Calculated properties

Q: What does r²SCAN give for In4Ni3Sc3 [Im-3m]?
A: The D_calc is 6.70 g/cm3, the cohesion energy is 3.91 eV per atom and the electronic DOS g(EF) is 0.60 per eV per atom.

Q: What does r²SCAN give for CaKP [P63/mmc]?
A: The D_calc is 2.42 g/cm3.

Q: What does GGA-PBE give for FeMn3F10 [P-1]?
A: The D_calc is 3.56 g/cm3, the signed distance to the hull of all other phases (positive above) is -9 meV per atom and the cohesion energy is 4.36 eV per atom.

Task: estimate the r²SCAN result for FeIr3 [P4/mmm].
Answer: D_calc 19.14 g/cm3, signed distance to the hull of all other phases (positive above) 51 meV per atom, cohesion energy 6.57 eV per atom and electronic DOS g(EF) 0.73 per eV per atom
In the lab, FeIr3 (chengdeite, Pm-3m) shows a density of 19.3 g/cm³ (X-ray density).

Task: estimate the r²SCAN result for RbPO3 [Pbcm].
Answer: D_calc 3.50 g/cm3, signed distance to the hull of all other phases (positive above) 36 meV per atom and cohesion energy 4.94 eV per atom

Task: estimate the r2SCAN+D4 result for PCl5SO3 [R3].
Answer: D_calc 2.00 g/cm3 and signed distance to the hull of all other phases (positive above) 85 meV per atom

Q: What does r2SCAN+rVV10 give for Be2TlF5 [P31m]?
A: The D_calc is 5.11 g/cm3, the signed distance to the hull of all other phases (positive above) is 11 meV per atom and the cohesion energy is 4.95 eV per atom.

Task: estimate the r²SCAN result for YAuSi [P63mc].
Answer: D_calc 8.41 g/cm3 and electronic DOS g(EF) 0.44 per eV per atom

Q: What does r2SCAN+rVV10 give for BiLiOCl2 [P4/nmm]?
A: The D_calc is 5.48 g/cm3, the signed distance to the hull of all other phases (positive above) is 28 meV per atom and the cohesion energy is 3.65 eV per atom.

Q: What does GGA-PBE give for BeRhEr [Pnma]?
A: The D_calc is 9.38 g/cm3, the signed distance to the hull of all other phases (positive above) is 38 meV per atom and the electronic DOS g(EF) is 0.58 per eV per atom.

Task: estimate the GGA-PBE result for PtCaLiSb [F-43m].
Answer: D_calc 7.24 g/cm3, cohesion energy 3.48 eV per atom and electronic DOS g(EF) 0.47 per eV per atom

Task: estimate the r2SCAN+rVV10 result for Li4I2BrCl [I-4].
Answer: D_calc 3.06 g/cm3, signed distance to the hull of all other phases (positive above) 24 meV per atom and cohesion energy 3.14 eV per atom

Q: What does r²SCAN give for beryllium molybdate [C2221]?
A: The D_calc is 2.42 g/cm3, the signed distance to the hull of all other phases (positive above) is 13 meV per atom and the cohesion energy is 5.82 eV per atom.

Q: What does r2SCAN+rVV10 give for indium antimony telluride [P-3m1]?
A: The D_calc is 6.93 g/cm3, the signed distance to the hull of all other phases (positive above) is 52 meV per atom, the cohesion energy is 2.93 eV per atom and the electronic DOS g(EF) is 0.24 per eV per atom.

Task: estimate the r2SCAN+rVV10 result for EuGa2Se4 [Cccm].
Answer: D_calc 5.57 g/cm3, signed distance to the hull of all other phases (positive above) -32 meV per atom, cohesion energy 3.95 eV per atom and electronic DOS g(EF) 0.05 per eV per atom
Experimentally, EuGa2Se4 (orthorhombic, Fddd) has a density of 5.48 g/cm³ (X-ray density).

Q: What does r2SCAN+U give for Ba2CeUO6 [C2/m]?
A: The D_calc is 7.14 g/cm3 and the signed distance to the hull of all other phases (positive above) is -77 meV per atom.

Task: estimate the r²SCAN result for Ir2Ru3V3 [Cmmm].
Answer: D_calc 12.82 g/cm3, cohesion energy 6.27 eV per atom and electronic DOS g(EF) 0.56 per eV per atom

Q: What does r²SCAN give for WGdBa2O6 [Fm-3m]?
A: The D_calc is 7.79 g/cm3 and the cohesion energy is 6.39 eV per atom.

Q: What does GGA-PBE give for cochromite (cobalt(II) chromite)?
A: The D_calc is 5.17 g/cm3, the signed distance to the hull of all other phases (positive above) is 13 meV per atom and the cohesion energy is 5.33 eV per atom.
As measured, it has a density of 5.14 g/cm³ (cubic).

Q: What does r²SCAN give for ThCr2Si2-type Co2LaSi2?
A: The D_calc is 6.48 g/cm3 and the cohesion energy is 5.19 eV per atom.

Task: estimate the r²SCAN result for Re2V [I4/mmm].
Answer: D_calc 16.60 g/cm3, signed distance to the hull of all other phases (positive above) 39 meV per atom, cohesion energy 6.84 eV per atom and electronic DOS g(EF) 0.66 per eV per atom

Task: estimate the r2SCAN+D4 result for mercuric bromoiodide [Pnma].
Answer: D_calc 6.17 g/cm3 and signed distance to the hull of all other phases (positive above) 12 meV per atom

Task: estimate the r²SCAN result for CsAlH4 [I41/amd].
Answer: D_calc 2.39 g/cm3, signed distance to the hull of all other phases (positive above) -20 meV per atom and cohesion energy 2.57 eV per atom

Task: estimate the r²SCAN result for ditantalum pentoxide [C2/m].
Answer: D_calc 7.59 g/cm3, signed distance to the hull of all other phases (positive above) 14 meV per atom and cohesion energy 7.38 eV per atom
In the lab, Ta2O5 (phase not stated) shows a density of 8.02 g/cm³ and a cohesive energy of 7.16 eV per atom (atomization enthalpy at 298 K, from measured heats, thermochemical cycle).

Task: estimate the optB86b-vdW result for Bi4Na5Te [Pmmm].
Answer: D_calc 5.90 g/cm3 and electronic DOS g(EF) 0.399 per eV per atom

Q: What does GGA-PBE give for marcasite-type RuP2 [Pnnm]?
A: The D_calc is 6.13 g/cm3, the signed distance to the hull of all other phases (positive above) is -75 meV per atom and the cohesion energy is 5.20 eV per atom.
As measured, it has a density of 6.26 g/cm³ (loellingite, 298 K).

Q: What does GGA-PBEsol give for Ni2MnCaP2 [P-3m1]?
A: The D_calc is 5.36 g/cm3 and the electronic DOS g(EF) is 0.58 per eV per atom.

Task: estimate the r²SCAN result for TiTcH [P4/mmm].
Answer: D_calc 7.57 g/cm3 and electronic DOS g(EF) 0.264 per eV per atom

Task: estimate the r²SCAN result for Al2Au2U [P4/nmm].
Answer: D_calc 11.42 g/cm3, cohesion energy 4.43 eV per atom and electronic DOS g(EF) 0.76 per eV per atom

Q: What does r²SCAN give for Be4CuPt [F-43m]?
A: The D_calc is 8.68 g/cm3, the signed distance to the hull of all other phases (positive above) is 14 meV per atom, the cohesion energy is 4.55 eV per atom and the electronic DOS g(EF) is 0.22 per eV per atom.

Q: What does r²SCAN give for BeSrSi [P-6m2]?
A: The D_calc is 3.20 g/cm3, the signed distance to the hull of all other phases (positive above) is 47 meV per atom, the cohesion energy is 3.74 eV per atom and the electronic DOS g(EF) is 0.32 per eV per atom.

Task: estimate the GGA-PBE result for MnTl2Cl6 [Fm-3m].
Answer: D_calc 4.54 g/cm3, signed distance to the hull of all other phases (positive above) -57 meV per atom and cohesion energy 2.86 eV per atom